Calculated properties

hybrid DFT (HSE06) run on BiRhS (space group P2₁3), Cl replacing S (remark: further charges may be stable) finished: (+/0) donor level above the valence band = 0.94 eV, donor ionization energy (+/0) = 0.00 eV
hybrid DFT (HSE06) run on In₄Sn₃O₁₂ (space group P1), Sn-site vacancy, site 1a at 0.26 0.08 0.54 (remark: further charges may be stable) finished: (2+/+) double donor level above the valence band = 0.94 eV, (2+/+) double donor level below the conduction band = 1.80 eV, (+/0) donor level above the valence band = 1.57 eV, donor ionization energy (+/0) = 1.17 eV
hybrid DFT (HSE06) run on wurtzite-derived MgGeN₂, interstitial N finished: (2+/+) double donor level above the valence band = 0.85 eV, (2+/+) double donor level below the conduction band = 3.29 eV, (+/0) donor level above the valence band = 1.54 eV, donor ionization energy (+/0) = 2.60 eV, acceptor ionization energy (0/−) = 2.83 eV, (0/−) acceptor level below the conduction band = 1.32 eV
r2SCAN with HSE06 band edges run on LaAs₂ (space group Cc), H interstitial finished: (+/−) transition level above the valence band = 0.86 eV, (+/−) transition level below the conduction band = 0.19 eV